Calculated properties

Compound; Space group; System; Functional; Result
NaAl3(N3)N3; Pmn2_1; -; r2SCAN+rVV10; bulk modulus B_0 97 GPa
Na2Mo2O7; Cmce; -; HSE06; "computed minimum vertical gap between the valence and conduction bands 4.58 eV; computed energy gap including spin-orbit interaction 4.54 eV"
Ba2AsCl; R-3m; -; HSE06+D3; "computed minimum vertical gap between the valence and conduction bands 1.69 eV; computed energy gap including spin-orbit interaction 1.63 eV; density 4.60 g/cm3; energy relative to competing phases -1 meV/atom"
ZrRh2Au; P4/mmm; -; r2SCAN; "m(Zr) -0.04 μB; m(Rh) 0.20 μB; m(Au) 0.05 μB"
Ag2FeSn3Se8; R-3m; -; r2SCAN; "Ag-4d N(E_F) per eV per Ag atom 0.006; Fe-3d N(E_F) per eV per Fe atom 0.81; Sn-5s N(E_F) per eV per Sn atom 0.025; Sn-5p N(E_F) per eV per Sn atom 0.009; Se-4p N(E_F) per eV per Se atom 0.023"
HfZrPtS6; P3m1; neutral S vacancy (site 3 of 6), 36-atom cell, from the pure elements; PET-OMat-S+D3(BJ) (machine-learned potential); E_f 3.71 eV
ThHg3; P63/mmc; -; anisotropic Eliashberg theory in r2SCAN; anisotropic Eliashberg T_c (r2SCAN) 0.4 K
Hf4NbIn3; P4/mmm; -; r2SCAN; computed energy gap including spin-orbit interaction 0.00 eV
ScInSnAl; Pmmm; -; PBEsol; "mean density of states in a window of roughly ±0.2 eV centred on E_F 0.444 states/eV per atom; Hill shear modulus 25.97 GPa; Hill-averaged Young's modulus 69.58 GPa; ν_H 0.340; polycrystalline longitudinal elastic wave velocity v_l 4.193 km s⁻¹; polycrystalline transverse sound velocity 2.067 km s⁻¹"
Re3Ir; Pm-3m; -1% isotropic strain within the (001) plane; r2SCAN; "mean density of states in a window of roughly ±0.2 eV centred on E_F 0.699 states/eV per atom; mean Fermi velocity ⟨v_F⟩ 5.785 10⁵ m/s; strain energy E_s 5.147 meV/atom; mean in-plane stress σ_∥ (positive = tensile) -5.906 GPa"
SrPdIn2; Cmcm; -; r2SCAN with the coupling to phonons; r2SCAN electronic specific heat coefficient γ, including any spin-orbit correction 5.39 mJ/(mol K²)
Ti4AuGaN2; P-6m2; -; r2SCAN; "ħω_p (intraband, unscreened) 2.85 eV; smallest principal Drude plasma energy ħω_p 2.42 eV; lowest plasmon energy 14.80 eV; −ε′/ε″ (633 nm) 0.01; percentage of solar radiation absorbed by an opaque slab 42 %; visible light transmittance of a 10 nm film 23 %"